First-principles data

Task: estimate the PBE result for ZnHgSSe (P3m1, #156).
Answer: volume of the unit cell 101.0 Å³, number of formula units Z 1 and volume per atom 25.24 Å³

Task: estimate the HSE06 result for YS₂ (C2/m, #12).
Answer: volume of the unit cell (Z = 4) 273.8 Å³

Task: estimate the PBE result for L11 CoPt (R3̄m, #166).
Answer: volume of the unit cell (hexagonal axes) 81.67 Å³ and number of atoms in the cell 6

Q: What does r2SCAN give for MgNiInRhO₆ (R3, #146)?
A: The volume of the unit cell (hexagonal axes, 30 atoms) is 313.5 Å³.